formula & space group & theory & remark & result \\
\hline
2H-NbS2 & - & r2SCAN+D3(BJ) & - & conventional cell volume 115.1 Å³; number of atoms in the cell 6 \\
Zr2TiHf5O2 & I4/mmm, #139 & MACE-MPA-0 (machine-learned potential) & - & unit cell volume 353.0 Å³; number of formula units Z 2; volume per atom 17.65 Å³ \\
KNO2 & Cm, #8 & DFT-PBEsol & - & cell volume V 147.4 Å³; number of atoms in the cell 8 \\
cubic BaSnO3 & Pm-3m & AM05 & - & unit cell volume (Z = 1) 71.87 Å³ \\
PtPdGe & I-4m2, #119 & DFT-PBEsol & - & volume of the conventional unit cell (6 atoms) 97.49 Å³ \\
AlInPd2Pt2Ti2 & P-4m2, #115 & MACE-MPA-0 (machine-learned potential) & doubtful: it relaxed to a cell whose proportions differ from the given one's by over 8% & unit cell volume 127.8 Å³; number of atoms in the cell 8 \\
Ni2Pd3PtFe2 & Pmm2, #25 & EAM (force field) & - & volume of the conventional unit cell 104.6 Å³; number of atoms in the cell 8; volume per atom 13.08 Å³ \\
HgZn2S3 & C2 & DFT-PBEsol & - & cell volume (12 atoms) 229.9 Å³ \\
Fe7Co4Ga & P-1 & DFT-r2SCAN & - & unit-cell volume (12 atoms) 139.8 Å³; volume per atom 11.65 Å³ \\
Hg2Mg3O5 & Immm, #71 & PET-OMAD-S (machine-learned potential) & - & conventional cell volume (20 atoms) 229.9 Å³; volume per atom 11.49 Å³ \\
Al3IrTi & P3m1, #156 & optB88-vdW & - & unit-cell volume 85.71 Å³; number of atoms in the cell 5 \\
In3AlGa2Zn3O12 & Cm & DFT-PBE & - & unit cell volume 503.5 Å³; number of atoms in the cell 42 \\
Be2PAt & I-42d, #122 & PET-MAD-S 1.6+D3(BJ) (machine-learned potential) & - & volume of the conventional unit cell 323.6 Å³; number of formula units Z 4; volume per atom 20.23 Å³ \\
Co2Fe4Li5As6 & Cmm2, #35 & DFT-r2SCAN & - & cell volume V (Z = 2) 533.1 Å³ \\
C10H19Cl2N5O2 & P-1 & r2SCAN+rVV10 & - & cell volume V 687.8 Å³; number of atoms in the cell 76; volume per atom 9.050 Å³ \\
Hf2GeAs3 & P-4m2, #115 & SG4 & - & unit cell volume (6 atoms) 108.3 Å³ \\
Sc2S5 & Imm2 & r2SCAN+rVV10 & - & unit cell volume 276.9 Å³; number of formula units Z 2 \\
Ti5Co6Mo & Cmmm, #65 & DFT-PBEsol & - & unit cell volume 307.0 Å³; number of formula units Z 2 \\
Ge2SeS3 & C2, #5 & PET-OMat-S (machine-learned potential) & - & unit cell volume 320.6 Å³; number of formula units Z 2 \\
Pt2SnPb & P-6m2 & DFT-PBEsol & - & cell volume V 83.66 Å³; number of atoms in the cell 4 \\
Mn2Ni5Si & P4/mmm & DFT-r2SCAN & - & volume of the conventional unit cell (8 atoms) 89.20 Å³; volume per atom 11.15 Å³ \\
delta-Al3Pd2 & - & DFT-PBEsol & - & unit-cell volume (5 atoms) 78.89 Å³ \\
PbHf2 & I4/mmm, #139 & r2SCAN+rVV10 & - & volume of the conventional unit cell 132.8 Å³; number of atoms in the cell 6; volume per atom 22.13 Å³ \\
HfCo3 & Pm-3m & DFT-PBEsol & - & volume of the unit cell 49.23 Å³; number of atoms in the cell 4 \\